Simulation summary

HgZn3Te2S2 (space group Cm)
functional: hybrid DFT (HSE06)
unit-cell volume: 411.3 Å³
number of atoms in the cell: 16

Sc5Pd4Zn (space group P4/mmm, #123)
functional: DFT (PBEsol)
cell volume V (10 atoms): 175.2 Å³

GaHf2O4 (space group P1, #1)
functional: DFT (r2SCAN)
cell volume (Z = 11): 1000 Å³

WV4Al (space group F-43m, #216)
functional: MACE-MPA-0 (machine-learned potential)
volume of the unit cell: 344.2 Å³
number of atoms in the cell: 24

Sr2La3Ge3 (space group P63/mcm)
functional: DFT (r2SCAN)
cell volume: 504.3 Å³
number of formula units Z: 2

BiSb5Te6 (space group P3m1, #156)
functional: PBE+D3(BJ)
unit-cell volume (12 atoms): 377.8 Å³
volume per atom: 31.49 Å³

GeSi (space group I4/mmm)
functional: DFT (r2SCAN)
unit cell volume (4 atoms): 70.42 Å³

Ba2Bi2O5 (space group P2_1/c, #14)
functional: DFT-LDA
volume of the conventional unit cell (Z = 2): 318.1 Å³

Na2Ca2NpO6 (space group C2/m, #12)
functional: DFT (r2SCAN)
unit cell volume: 328.0 Å³
number of formula units Z: 2

cubic Laves phase PrOs2
functional: DFT (r2SCAN)
volume of the conventional unit cell (Z = 8): 455.5 Å³

Ba4H4At3I (space group I4mm)
functional: SCAN+rVV10
unit cell volume (24 atoms): 711.2 Å³

BaPb2 (space group P-3m1, #164)
functional: HSE12s
cell volume (3 atoms): 113.5 Å³

Cu3Ge (space group Pm-3m, #221)
functional: mBEEF
conventional cell volume (Z = 1): 49.50 Å³

Be3ZnSe4 (space group Amm2)
functional: vdW-DF2
unit cell volume (16 atoms): 320.5 Å³

alpha-NaFeO2-type KBiS2
functional: PET-OMAD-S (machine-learned potential)
conventional cell volume (hexagonal axes, 12 atoms): 318.9 Å³

TiNb2Cd (space group P42/mmc)
functional: HISS
unit cell volume: 143.8 Å³
number of formula units Z: 2